Simulation summary

Task: estimate the r2SCAN+rVV10 result for I2 N2 Pb1 (C2/m, no. 12).
Answer: ⟨q_Bader⟩(Pb) 1.00 e, ⟨q_Bader⟩(N) -0.01 e and ⟨q_Bader⟩(I) -0.48 e

Q: What does r2SCAN+rVV10 give for Ag1 In1 Te4 Zn2 (I-42m, no. 121)?
A: The ⟨q_Bader⟩(Ag) is 0.12 e, the ⟨q_Bader⟩(Zn) is 0.60 e, the ⟨q_Bader⟩(In) is 0.83 e and the ⟨q_Bader⟩(Te) is -0.54 e.